Simulation summary

Calculations on O2 Pd1 Zn1 in R-3m with PBEsol+DMFT yield a largest local d moment surviving at long times in the paramagnet of 0.068 Bohr magnetons, a maximum equal-time d-shell moment of 0.948 Bohr magnetons and a quasiparticle mass renormalisation of 1.073.
Calculations on tetragonal bismuth ferrite (+1.5% uniaxial strain along [100]) with PBEsol+DMFT yield a largest local d moment surviving at long times in the paramagnet of 4.665 Bohr magnetons and a maximum equal-time d-shell moment of 4.695 Bohr magnetons.
With PBEsol+DMFT, we obtain for a (100) slab of Bi1 Cu1 O3 (about 10 Å thick (on the ordered crystal's own axes)) a largest local d moment surviving at long times in the paramagnet of 0.329 Bohr magnetons, a maximum equal-time d-shell moment of 0.846 Bohr magnetons and a quasiparticle mass renormalisation of 1.734.
Calculations on Pb substituting for Ag in Mg5RhAg in P4/mmm (1 in 4) with PBEsol+DMFT yield a largest local d moment surviving at long times in the paramagnet of 0.020 Bohr magnetons and a maximum equal-time d-shell moment of 0.839 Bohr magnetons.
With PBEsol+DMFT, we obtain for Cr2 Cu1 Rh3 in P4/mmm a largest local d moment surviving at long times in the paramagnet of 0.645 Bohr magnetons, a maximum equal-time d-shell moment of 2.198 Bohr magnetons and a quasiparticle mass renormalisation of 1.430.
With PBEsol+DMFT, we obtain for C4 Mo1 Si1 W2 in P3m1 (P3m1 order with 40% unlike pairs) a largest local d moment surviving at long times in the paramagnet of 0.220 Bohr magnetons, a maximum equal-time d-shell moment of 1.753 Bohr magnetons and a quasiparticle mass renormalisation of 1.070.
Calculations on Cr5 Se6 Ti1 in P-31m with PBEsol+DMFT yield a largest local d moment surviving at long times in the paramagnet of 3.834 Bohr magnetons and a maximum equal-time d-shell moment of 3.992 Bohr magnetons.
Calculations on Al4 Fe3 Pt1 in P4/mmm with PBEsol+DMFT yield a largest local d moment surviving at long times in the paramagnet of 0.491 Bohr magnetons and a maximum equal-time d-shell moment of 1.702 Bohr magnetons.